First-principles data

A F$_{\mathrm{O}}$ center in melt-quenched amorphous O$_{0.7143}$Nb$_{0.2857}$ was studied in HSE06 (remark: this method failed its lab check; a learned potential made the glass; the carrier often lies away from the defect), where its site-to-site spread (1σ) of the (+1/-1) transition level above the valence band maximum equals 0.09 eV.
Within HSE06, interstitial Fe in amorphous ZrO2 (remark: this method failed its lab check; a learned potential made the glass) is found to have a site-to-site spread (1σ) of the (+3/+2) transition level above the valence band maximum of 0.32 eV, a site-to-site spread (1σ) of the (+2/+1) transition level above the valence band maximum of 0.08 eV and a site-to-site spread (1σ) of the (+1/0) transition level above the valence band maximum of 0.09 eV.